* SnLiP [P6<sub>3</sub>mc]: LAK unit cell volume (Z = 2) 147.6 Å³